Simulation summary

## Cs3AuSn4 in Pmmn
hybrid DFT (HSE06) results
computed least direct gap: 1.23 eV

## LaSn in Cmcm, #63
DFT (r2SCAN) results
resistivity at 300 K of a square wire 8 nm wide in r2SCAN: 41.9 μΩ cm

## LaBiAl2O6 in R32
DFT-PBEsol results
computed smallest direct gap: 2.676 eV

## Ba2NiNbO6 in Fm-3m
r2SCAN+U results
remark: the magnetic order is undecided
largest atomic moment: 1.38 μB
magnetisation: 0.09 T
size of the spin polarisation at Fermi level: 100 %
lead of parallel spins over the best other order: 0.0 meV per magnetic atom